r2SCAN+SOC gives conduction-band electrons in HgCdTe$_{2}$ (mercury cadmium telluride) [R3m, rhombohedral] (remark: The undoped crystal's own electrons and holes change the coefficient by 10 μV/K or more up to 10¹⁸ per cm³ at 600 K and up to 10¹⁹ at 900 K, and the second set's often at heavier doping and lower temperature too. Those values hang on the gap, and on giving electrons and holes the same relaxation time. r2SCAN can close a real gap. HSE06 gives these bands a gap of 0.32 eV) a peak thermoelectric power factor per relaxation time at 300 K of 0.50 ×10¹⁰ W/(m K² s), a peak thermoelectric power factor per relaxation time at 600 K of 1.9 ×10¹⁰ W/(m K² s) and a peak thermoelectric power factor per relaxation time at 900 K of 3.9 ×10¹⁰ W/(m K² s). r2SCAN+U gives Ba3NiRu2O9 [P63/mmc] a volume per atom of 13.5 Å^3/atom. DFT (PBEsol) predicts that Na3LiCl2I2 [C2] has a Voigt–Reuss–Hill shear modulus of 2.40 GPa, an E$_{VRH}$ of 6.83 GPa, a highest zone-center phonon frequency of the computed cell of 356.9 cm⁻¹, an energy relative to the composition-weighted average of Li$_{2}$ClI and Na$_{2}$ClI in their I$\bar{4}$2d forms of -0.512 meV/atom, a Poisson's ratio (Voigt–Reuss–Hill average) of 0.424 and an isotropic aggregate V$_{P}$ of 2.669 km/s. DFT (PBEsol) predicts that Hf$_{2}$Si (hafnium silicide) [I4/mcm, tetragonal] (under biaxial strain of -1.2% in the (001) plane) has a lowest optical phonon frequency at Γ (imaginary shown as negative) of 109.5 cm⁻¹. DFT (r2SCAN) predicts that LaMg9Zn3 [C2/m] has an abs. cross section per particle volume (small sphere in water, 400–700 nm) of 11 μm²/μm³ and an abs. cross section per particle volume (small sphere in water, 700–1350 nm) of 2.5 μm²/μm³. DFT (r2SCAN) gives PdPtAu6 [P4/mmm] a worst-axis resistivity scaling figure of merit ρ$_{0}$ × λ of 10.9 ×10⁻¹⁶ Ω m². optB88-vdW gives N substituting for C in V4C2PS [P-6m2] (1 in 8) a DOS near E$_{F}$ (about ±0.4 eV) of 0.665 states/eV per atom. hybrid DFT (HSE06) predicts that a neutral missing platinum atom (VPt) in Y$_{2}$PtSi$_{3}$ (yttrium platinum silicide) [Fmmm, orthorhombic] (24 atoms per supercell) has a DOS near E$_{F}$ (about ±0.4 eV) of 0.307 states/eV per atom. DFT (r2SCAN) predicts that Ag5Bi [Cmmm] has a worst-axis resistivity scaling figure of merit ρ$_{0}$ × λ of 15.2 ×10⁻¹⁶ Ω m². DFT (r2SCAN) gives Sn$_{4}$Ge$_{5}$Si$_{5}$ [R3m, rhombohedral] (under biaxial strain of -2% in the (0001) plane) a total energy per atom referenced to zero strain of 10.40 meV/atom and a ⟨σ$_{∥}$⟩ (tension positive) of -3.345 GPa. DFT (r2SCAN) gives the 119Sn Mössbauer parameters of intermetallic Ca$_{4}$GaSn [C2/c, monoclinic] an isomeric shift of Sn referred to CaSnO$_{3}$ or SnO$_{2}$ of 1.88 mm/s, a ΔE$_{Q}$(Sn) of -1.15 mm/s, an EFG tensor eigenvalue V$_{zz}$ for Sn of 13.6 ×10²¹ V/m² and a η$_{Q}$(Sn) of 0.33. vdW-DF-C09 predicts that LaZrAgN [Cmcm] has a DOS near E$_{F}$ (about ±0.2 eV) of 0.641 states/eV per atom. r2SCAN with HSE06 band edges predicts that Br on Se's site in Cu3VSe4 [P-43m] has a ZPL position for electron capture by a center of charge +1 of 1.07 eV, a lattice relaxation energy for electron capture by the +1 charge state of 0.11 eV, an avg. phonon energy (e⁻ capture at q = +1) of 23 meV, a Huang–Rhys factor (lower bound) for electron capture in the +1 charge state of 4.9, a configuration-coordinate crossing-point barrier for electron capture by the +1 charge state of 2.02 eV and a peak emission energy E$_{em}$ for electron capture at charge +1 (if radiative) of 0.95 eV. DFT (r2SCAN) gives intermetallic TiMnSn [P6$_{3}$/mmc, hexagonal] a Ti magnetic moment of -1.29 μ_B and a Mn magnetic moment of 3.59 μ_B. DFT (r2SCAN) gives Sr$_{2}$VO$_{4}$Cl [Pbcm, orthorhombic] a phonon free energy F$_{ph}$(50 K) of 58 meV/atom, a phonon free energy F$_{ph}$(100 K) of 56 meV/atom, a phonon free energy F$_{ph}$(200 K) of 42 meV/atom, a phonon free energy F$_{ph}$(298 K) of 20 meV/atom, a phonon free energy F$_{ph}$(600 K) of -85 meV/atom and a phonon free energy F$_{ph}$(1000 K) of -279 meV/atom. r2SCAN+rVV10 predicts that SrIrCl$_{6}$ (strontium iridium chloride) [C2/c, monoclinic] has an average on-site IFC (Sr) of 49 N/m, an average on-site IFC (Ir) of 385 N/m and an average on-site IFC (Cl) of 98 N/m. DFT (r2SCAN) predicts that KLiInF$_{5}$ (potassium lithium indium fluoride) [C2/c, monoclinic] has an energy above hull (E$_{hull}$) of 13 meV/atom, an E$_{coh}$ per atom of 4.14 eV per atom and a density of 3.43 g cm⁻³. r2SCAN with hybrid band edges predicts that the Hf$_{2}$Nb$_{2}$O$_{9}$/GaN interface (remark: a learned potential made the glass) has a valence band offset (barrier for holes from the semiconductor into the insulator) of 1.196 eV. DFT (r2SCAN) predicts that intermetallic TiTa$_{2}$Nb$_{3}$ [C2/m, monoclinic] has a D(E$_{F}$) with spin-orbit interaction of 1.49 per eV per atom and a cohesion energy calculated with SO coupling of 6.44 eV per atom. PET-OMat-S (machine-learned potential) predicts that Ta2MoSi6 [C222] has a K$_{0}$ of 191 GPa. DFT (r2SCAN) gives EuNi$_{2}$Si$_{2}$ (europium nickel silicide) [I4/mmm, tetragonal] a volume per atom of 15.6 Å^3/atom. r2SCAN+U predicts that CuOsF$_{6}$ (copper osmium fluoride) [P$\bar{3}$1c, trigonal] has an EFG tensor eigenvalue V$_{zz}$ for Cu of -0.18 ×10²¹ V/m², an unsigned quadrupole coupling constant (QCC) of Cu of 0.955 MHz, an EFG tensor eigenvalue V$_{zz}$ for F of 14.7 ×10²¹ V/m² and a η$_{Q}$(F) of 0.19. DFT (r2SCAN) predicts that Sc$_{5}$Ge$_{3}$ (scandium germanide) [I4/mcm, tetragonal] has a Weiss constant θ of 65 K. DFT (r2SCAN) gives CaY$_{2}$PdO$_{6}$ (calcium yttrium palladium oxide) [P2$_{1}$/c, monoclinic] a C$_{44}$ of 67.0 GPa, a C$_{55}$ of 44.1 GPa, a C$_{66}$ of 87.6 GPa, a C$_{15}$ of 8.3 GPa, a C$_{25}$ of 30.6 GPa and a C$_{35}$ of -0.8 GPa.